Simulation summary

We ran RPBE on NiAl2 [I4/mmm] and found that its cell volume V (Z = 2) is 81.57 Å³.